Q: What does r2SCANh, of the electrons alone, at long wavelengths give for Ag2MgSiTe4 [I-42m]?
A: The Δn is 0.140 and the refractive index (RI) is 2.696.

Q: What does r2SCAN, of the electrons alone, at long wavelengths give for monoclinic Pb₃Bi₂Te₆ [C2/m, no. 12]?
A: The Δn is 0.475 and the refractive index (RI) is 5.159.